Computed values

formula	space group	system	measured	method	remark	result
GaRuLa	P4/nmm, no. 129	keeping the LaRuSi lattice	-	r²SCAN	-	ρλ figure of merit for c-axis transport 27.79 10⁻¹⁶ Ω m²
Mg3Sb2 (magnesium antimonide)	P-3m1, no. 164	[11-20] axis strained uniaxially by -0.5%	unstrained Mg3Sb2 (α, P-3m1): band gap = 0.82 eV (298 K)	HSE06@PBE	-	calculated bandgap 0.53 eV
Au2Cs4SbP	Amm2, no. 38	-	-	HSE	-	calculated smallest direct band-gap energy E_g,dir 1.70 eV
Cd2GeSiO6	R3, no. 146	[0001] axis strained uniaxially by +0.8%	-	GGA-PBEsol	-	lowest ω_opt(Γ) (< 0 if imaginary) 110.2 cm-1; mean clamped-ion dielectric constant 4.471; zero-frequency electronic refractive index (directional average) 2.115; double refraction (n_e − n_o) 0.068
Al2GaInO6	R3, no. 146	neutral gallium-on-aluminum antisite defect (site 2 of 2), 40-site supercell, all Δμ = 0 relative to the elemental phases	-	r²SCAN	doubtful: it includes the strain energy of another functional's geometry	defect formation enthalpy ΔH_f 3.02 eV
AlAgLi2	F-43m, no. 216	-	-	GGA-PBEsol	without LO-TO splitting	highest phonon wavenumber at q = 0 (without LO–TO splitting) 407 cm-1
Ti6Sn2N	P-3m1	-	-	r²SCAN	-	ρ_calc 6.17 g/cc; formation energy ΔE_cp relative to the most competing phases -14 meV per atom; cohesive energy (E_coh) 5.14 eV per atom; DOS(E_F) 0.78 per eV per atom
Li2Fe2MoO5	P-1	-	-	r²SCAN+U	-	maximum local magnetic moment 3.91 μB; magnetisation μ_0M 1.08 T; energy gain of the FM state over the most stable alternative spin configuration -82 meV per magnetic atom
AlGa3P4	P-4m2, no. 115	-	-	PET-OMAD-S (machine-learned potential)	-	C44 57.18 GPa; Poisson's ratio (Hill) 0.266; calculated Vickers hardness (empirical relation) 6.647 GPa; polycrystalline P-wave velocity 6.108 km s⁻¹; speed of sound (shear waves, polycrystal) 3.449 km s⁻¹; Debye characteristic temperature from elastic data 419.4 K
ZrBiRbS4	P2/m, no. 10	-	-	r²SCAN+rVV10	-	ρ_calc 4.06 g/cc; formation energy ΔE_cp relative to the most competing phases 18 meV per atom; cohesive energy (E_coh) 4.40 eV per atom
NaSbBF7	Pmn2_1, no. 31	-	-	GGA-PBE	-	ρ_calc 2.46 g/cc; formation energy ΔE_cp relative to the most competing phases 32 meV per atom; cohesive energy (E_coh) 4.48 eV per atom
V2ScCsO7	R3m, no. 160	-	-	r²SCAN	-	net magnetization 0.00 μB per atom
WNbRbO6	Cc, no. 9	-	-	r²SCAN	-	E_f -2.62 eV per atom
PbPt2Nd2	P4/mbm, no. 127	-	-	GGA-PBE	-	V/N 24.7 A^3/atom
FeNa2N2	Ibam, no. 72	double counting: following, kelvin: 600	-	PBEsol+DMFT at 600 K	-	magnetic-ion share of the DMFT DOS at the gap edge where that share is smaller (0 if gapless or if a wide band sets the gap) 0.0 %; average long-lived magnetic moment of the Fe atoms from DMFT 1.2 μB
Sb2SSeTe	R3m	sheet, 2 layers	-	DFT-LDA	-	cleavage energy E_cl 0.47 J/m^2